CaPd3Sn2 (space group C2/m) by r2SCAN -> states at the Fermi level per eV per atom of its element (Ca 3d) 0.34, states at the Fermi level per eV per atom of its element (Pd 4d) 0.26, states at the Fermi level per eV per atom of its element (Sn 5s) 0.055, states at the Fermi level per eV per atom of its element (Sn 5p) 0.63
Ca6PdAu5 (space group Cmmm) by r2SCAN -> states at the Fermi level per eV per atom of its element (Ca 3d) 0.65, states at the Fermi level per eV per atom of its element (Pd 4d) 0.10, states at the Fermi level per eV per atom of its element (Au 5d) 0.043
Hf3NbAl2C2 (space group P3m1) by r2SCAN -> states at the Fermi level per eV per atom of its element (Hf 5d) 0.43, states at the Fermi level per eV per atom of its element (Nb 4d) 0.63, states at the Fermi level per eV per atom of its element (Al 3p) 0.14, states at the Fermi level per eV per atom of its element (C 2p) 0.037
Y2ScP2 (space group P4/mbm) by r2SCAN -> states at the Fermi level per eV per atom of its element (Y 4d) 0.92, states at the Fermi level per eV per atom of its element (Sc 3d) 1.62, states at the Fermi level per eV per atom of its element (P 3p) 0.059
Nb2Cr3Si (space group R-3m) by r2SCAN -> states at the Fermi level per eV per atom of its element (Nb 4d) 0.46, states at the Fermi level per eV per atom of its element (Cr 3d) 0.47, states at the Fermi level per eV per atom of its element (Si 3p) 0.13
Sc2MnIn (space group P4/mmm) by r2SCAN -> states at the Fermi level per eV per atom of its element (Sc 3d) 0.86, states at the Fermi level per eV per atom of its element (Mn 3d) 0.87, states at the Fermi level per eV per atom of its element (In 5s) 0.022, states at the Fermi level per eV per atom of its element (In 5p) 0.31
CoPd4Pt5 (space group P4/mmm) by r2SCAN -> states at the Fermi level per eV per atom of its element (Co 3d) 1.22, states at the Fermi level per eV per atom of its element (Pd 4d) 1.29, states at the Fermi level per eV per atom of its element (Pt 5d) 1.20
NbW6Mo5 (space group Immm) by r2SCAN -> states at the Fermi level per eV per atom of its element (Nb 4d) 0.32, states at the Fermi level per eV per atom of its element (W 5d) 0.30, states at the Fermi level per eV per atom of its element (Mo 4d) 0.41
TiNb3Fe8 (space group R3m) by r2SCAN -> states at the Fermi level per eV per atom of its element (Ti 3d) 0.85, states at the Fermi level per eV per atom of its element (Nb 4d) 1.33, states at the Fermi level per eV per atom of its element (Fe 3d) 0.57
Rh3Ir3Pt (space group R-3) by r2SCAN -> states at the Fermi level per eV per atom of its element (Rh 4d) 1.10, states at the Fermi level per eV per atom of its element (Ir 5d) 1.05, states at the Fermi level per eV per atom of its element (Pt 5d) 0.73
IrBr2Cl2 (space group P2/m) by r2SCAN+rVV10 -> states at the Fermi level per eV per atom of its element (Ir 5d) 1.26, states at the Fermi level per eV per atom of its element (Br 4p) 0.47, states at the Fermi level per eV per atom of its element (Cl 3p) 0.31
Sc2Ni3Al5 (space group Cmc21) by r2SCAN -> states at the Fermi level per eV per atom of its element (Sc 3d) 0.70, states at the Fermi level per eV per atom of its element (Ni 3d) 0.33, states at the Fermi level per eV per atom of its element (Al 3p) 0.29
La2Rh5Ga4 (space group Fmmm) by r2SCAN -> states at the Fermi level per eV per atom of its element (La 5d) 0.44, states at the Fermi level per eV per atom of its element (La 4f) 0.053, states at the Fermi level per eV per atom of its element (Rh 4d) 0.35, states at the Fermi level per eV per atom of its element (Ga 4s) 0.044, states at the Fermi level per eV per atom of its element (Ga 4p) 0.29
CaTi2Pd9 (space group P4/mmm) by r2SCAN -> states at the Fermi level per eV per atom of its element (Ca 3d) 0.22, states at the Fermi level per eV per atom of its element (Ti 3d) 0.66, states at the Fermi level per eV per atom of its element (Pd 4d) 0.29
CsCl-type ScCu by r2SCAN -> states at the Fermi level per eV per atom of its element (Sc 3d) 0.76, states at the Fermi level per eV per atom of its element (Cu 3d) 0.10
pentascandium octachloride (space group C2/m) by r2SCAN+rVV10 -> states at the Fermi level per eV per atom of its element (Sc 3d) 0.53, states at the Fermi level per eV per atom of its element (Cl 3p) 0.014
HfOsP (space group P-62m) by r2SCAN -> states at the Fermi level per eV per atom of its element (Hf 5d) 0.76, states at the Fermi level per eV per atom of its element (Os 5d) 0.72, states at the Fermi level per eV per atom of its element (P 3p) 0.18
YAg2In (space group Fm-3m) by r2SCAN -> states at the Fermi level per eV per atom of its element (Y 4d) 0.73, states at the Fermi level per eV per atom of its element (Ag 4d) 0.044, states at the Fermi level per eV per atom of its element (In 5s) 0.019, states at the Fermi level per eV per atom of its element (In 5p) 0.33
Sc4MnAl3 (space group Pmmm) by r2SCAN -> states at the Fermi level per eV per atom of its element (Sc 3d) 0.65, states at the Fermi level per eV per atom of its element (Mn 3d) 1.01, states at the Fermi level per eV per atom of its element (Al 3p) 0.19
ScRh4CuIn2 (space group P4/mmm) by r2SCAN -> states at the Fermi level per eV per atom of its element (Sc 3d) 0.18, states at the Fermi level per eV per atom of its element (Rh 4d) 0.57, states at the Fermi level per eV per atom of its element (Cu 3d) 0.25, states at the Fermi level per eV per atom of its element (In 5s) 0.025, states at the Fermi level per eV per atom of its element (In 5p) 0.16
Cs2RhNp2Se6 (space group P-1) by r2SCAN+rVV10 -> states at the Fermi level per eV per atom of its element (Rh 4d) 0.10, states at the Fermi level per eV per atom of its element (Np 6d) 0.065, states at the Fermi level per eV per atom of its element (Np 5f) 0.84, states at the Fermi level per eV per atom of its element (Se 4p) 0.083
Sr3CaZn4 (space group P4/mmm) by r2SCAN -> states at the Fermi level per eV per atom of its element (Sr 4d) 0.77, states at the Fermi level per eV per atom of its element (Ca 3d) 0.67, states at the Fermi level per eV per atom of its element (Zn 3d) 0.005
Zr4Nb2C3P3 (space group C2/c) by r2SCAN -> states at the Fermi level per eV per atom of its element (Zr 4d) 0.39, states at the Fermi level per eV per atom of its element (Nb 4d) 0.51, states at the Fermi level per eV per atom of its element (C 2p) 0.081, states at the Fermi level per eV per atom of its element (P 3p) 0.13
Y2InSn3 (space group Cmmm) by r2SCAN -> states at the Fermi level per eV per atom of its element (Y 4d) 0.49, states at the Fermi level per eV per atom of its element (In 5s) 0.048, states at the Fermi level per eV per atom of its element (In 5p) 0.37, states at the Fermi level per eV per atom of its element (Sn 5s) 0.051, states at the Fermi level per eV per atom of its element (Sn 5p) 0.29
YRhZn2 (space group Cmcm) by r2SCAN -> states at the Fermi level per eV per atom of its element (Y 4d) 0.80, states at the Fermi level per eV per atom of its element (Rh 4d) 0.46, states at the Fermi level per eV per atom of its element (Zn 3d) 0.012
Au4Ga2Sn (space group Cmmm) by r2SCAN -> states at the Fermi level per eV per atom of its element (Au 5d) 0.092, states at the Fermi level per eV per atom of its element (Ga 4s) 0.15, states at the Fermi level per eV per atom of its element (Ga 4p) 0.32, states at the Fermi level per eV per atom of its element (Sn 5s) 0.11, states at the Fermi level per eV per atom of its element (Sn 5p) 0.44
SrNi2BiSb (space group P21/m) by r2SCAN -> states at the Fermi level per eV per atom of its element (Sr 4d) 0.35, states at the Fermi level per eV per atom of its element (Ni 3d) 0.67, states at the Fermi level per eV per atom of its element (Bi 6s) 0.055, states at the Fermi level per eV per atom of its element (Bi 6p) 0.34, states at the Fermi level per eV per atom of its element (Sb 5s) 0.025, states at the Fermi level per eV per atom of its element (Sb 5p) 0.47
Y2Mg3 (space group P4/mmm) by r2SCAN -> states at the Fermi level per eV per atom of its element (Y 4d) 1.00
La2VN3 (space group C2/c) by r2SCAN -> states at the Fermi level per eV per atom of its element (La 5d) 0.33, states at the Fermi level per eV per atom of its element (La 4f) 0.078, states at the Fermi level per eV per atom of its element (V 3d) 0.69, states at the Fermi level per eV per atom of its element (N 2p) 0.077
MnNi6Sn (space group P-6m2) by r2SCAN -> states at the Fermi level per eV per atom of its element (Mn 3d) 0.25, states at the Fermi level per eV per atom of its element (Ni 3d) 0.92, states at the Fermi level per eV per atom of its element (Sn 5s) 0.053, states at the Fermi level per eV per atom of its element (Sn 5p) 0.27
Bi9I2 (space group P21/m) by r2SCAN+rVV10 -> states at the Fermi level per eV per atom of its element (Bi 6s) 0.030, states at the Fermi level per eV per atom of its element (Bi 6p) 0.25, states at the Fermi level per eV per atom of its element (I 5p) 0.13
Ca2IrPtSn4 (space group Amm2) by r2SCAN -> states at the Fermi level per eV per atom of its element (Ca 3d) 0.22, states at the Fermi level per eV per atom of its element (Ir 5d) 0.44, states at the Fermi level per eV per atom of its element (Pt 5d) 0.21, states at the Fermi level per eV per atom of its element (Sn 5s) 0.085, states at the Fermi level per eV per atom of its element (Sn 5p) 0.28